First-principles data

- HfRuSi (P-62m): r²SCAN atomic volume 16 A^3/atom